Simulation summary

With DFT-r2SCAN, we obtain for amorphous Dy0.9Ta0.1O0.97N0.42 on top of GaN (remark: a learned potential made the glass) an insulator mass density ρ of 8.287 g cm⁻³ and an optical dielectric constant of the insulator of 4.581.

With DFT-r2SCAN, we obtain for amorphous Ga0.9B0.1O1.5 on GaN (remark: a learned potential made the glass) an insulator mass density ρ of 4.685 g cm⁻³ and an optical dielectric constant of the insulator of 3.257.

With DFT-r2SCAN, we obtain for amorphous Zn0.6Hf0.4O1.4 on top of Si (remark: a learned potential made the glass; this method failed its lab check) an insulator mass density ρ of 7.384 g cm⁻³ and an optical dielectric constant of the insulator of 4.039.

With DFT-r2SCAN, we obtain for amorphous Mg0.6Al0.4O0.73N0.31 on top of GaN (remark: a learned potential made the glass) an insulator mass density ρ of 2.856 g cm⁻³ and an optical dielectric constant of the insulator of 3.267.

With DFT-r2SCAN, we obtain for amorphous Al0.7Ti0.3O1.65 on top of 4H-SiC (remark: a learned potential made the glass) an insulator mass density ρ of 3.057 g cm⁻³ and an optical dielectric constant of the insulator of 3.242.

With DFT-r2SCAN, we obtain for amorphous Ga0.7Y0.3O1.5 on top of 4H-SiC (remark: a learned potential made the glass) an insulator mass density ρ of 4.977 g cm⁻³ and an optical dielectric constant of the insulator of 3.458.

With DFT-r2SCAN, we obtain for amorphous Si0.9Zr0.1O2 on top of GaAs (remark: a learned potential made the glass; this method failed its lab check) an insulator mass density ρ of 2.468 g cm⁻³ and an optical dielectric constant of the insulator of 2.275.

Calculations on amorphous BLaO3 on top of GaN with DFT-r2SCAN (remark: a learned potential made the glass) yield an insulator mass density ρ of 4.724 g cm⁻³ and an optical dielectric constant of the insulator of 3.303.

Calculations on amorphous Y0.6B0.4O1.5 on top of GaN with DFT-r2SCAN (remark: a learned potential made the glass) yield an insulator mass density ρ of 4.19 g cm⁻³ and an optical dielectric constant of the insulator of 3.25.

Calculations on amorphous Zr0.7Al0.3O1.85 on top of Ge with DFT-r2SCAN (remark: a learned potential made the glass; this method failed its lab check) yield an insulator mass density ρ of 4.710 g cm⁻³ and an optical dielectric constant of the insulator of 4.056.